tetragonal Au2Zn2In in #127 by r²SCAN => Vzz(Zn) 2.65 ×10²¹ V/m², (Vxx − Vyy)/Vzz at the Zn site 0.57, magnitude of the Zn quadrupole coupling constant 7.81 MHz, highest Zn NQR frequency 2.22 MHz, Vzz(In) -4.01 ×10²¹ V/m², (Vxx − Vyy)/Vzz at the In site 0.00
orthorhombic MoNi5Pt6 in #65 by r²SCAN => magnetic moment 0.35 μB/atom
layered perovskite Sr2MoO4 by r²SCAN => B0 145 GPa
YLuPdZnO6 in R3 by GGA-PBEsol => polycrystalline longitudinal elastic wave velocity vl 4.821 km/s, polycrystalline shear wave velocity 2.399 km/s, Debye temperature ΘD from the average sound velocity 354.4 K
orthorhombic Hf5TaCo6 in #71 by r²SCAN => mean atoms-in-molecules (AIM) basin volume for Hf 13.9 Å3, mean atoms-in-molecules (AIM) basin volume for Ta 16.0 Å3, mean atoms-in-molecules (AIM) basin volume for Co 17.0 Å3
cubic CdSe(110)/cubic Mg3P2(110) heterojunction by r²SCAN+rVV10 with HSE06 band edges => valence band offset ΔEv (positive if lower in Mg3P2) -0.0870 eV, conduction band offset ΔEc (positive if lower in Mg3P2) -0.928 eV
tetragonal CaCu2GeS4 in #121, (001) surface by r²SCAN => surface energy per unit area 0.33 J m⁻²
orthorhombic Nb6Si5 in #72 by r²SCAN => mean atoms-in-molecules (AIM) basin volume for Nb 14.6 Å3, mean atoms-in-molecules (AIM) basin volume for Si 17.1 Å3
orthorhombic LaI2Cl in #63 by r²SCAN+rVV10 => shear modulus 10 GPa, elastic modulus 25 GPa
cubic Laves phase HfMo2 by r²SCAN => Raman shift Δν̃ of the most intense peak 141 cm-1
double perovskite Ba2CaTeO6, (100) surface by r²SCAN (remark: from the mean of two faces 0.9 eV apart; about 1.5 eV less on a face of like energy) => surface electron affinity at the semilocal level 0.84 eV, surface semilocal ionization energy 5.14 eV
face-centered cubic Pt(111)/monoclinic NbSb2(20-1) interface by r²SCAN+rVV10 => work of interfacial separation 2.99 J m⁻², minimum distance across the interface d_min 2.53 angstrom, CPD 1.01 eV